DFT results

* Rh3K2RbF12 (space group No. 166): r²SCAN energy separation ΔE to the next valence band 0.00 eV
* HgK2O2 (space group No. 139), mobile holes (h⁺): r²SCAN with spin–orbit coupling maximum S²σ/τ at 300 K 6.5 ×10¹⁰ W/(m K² s), maximum S²σ/τ at 600 K 15 ×10¹⁰ W/(m K² s), maximum S²σ/τ at 900 K 18 ×10¹⁰ W/(m K² s)
* Pm-3m LaMg(110) on Pm-3m PrMg(110): r²SCAN+rVV10 work of separation W_sep 1.99 J/m2, shortest distance across the interface 3.39 angstrom, work function difference (LaMg minus PrMg) -0.112 eV
* ordered Hf0.75Zr0.25O2 (space group No. 2), calculated at 600 K: r²SCAN lattice thermal conductivity 4.9 W/(m K), k_L (no isotope scattering) 4.9 W/(m K), lattice thermal conductivity at a grain size of 100 nm 3.9 W/(m K), thermal diffusivity due to phonons 1.5 mm²/s, C_V/V 3.30 MJ/(m³ K), C_v-weighted anharmonic phonon linewidth as % of frequency 3.4